formula, symmetry, functional, remark, total spin moment per formula unit [μB]
Ag2HfF7, C2/c, r²SCAN, the magnetic order is undecided, 1.0
Cu5Fe3O6Cl2, #217, r²SCAN, -, 0.00
TaNi7, #225, GGA-PBEsol, doubtful; another spin order may be lower, 0.56
BeAl2SiO6, #14, r²SCAN, -, 0.00
ScMn6Si6, P6/mmm, r²SCAN, -, 0.00
TiTa2C2, #15, r²SCAN, -, 0.00
Cs2AgRhCl6, #225, r2SCAN+rVV10, -, 0.00
BeAl2GeN4, I-42m, r²SCAN, -, 0.00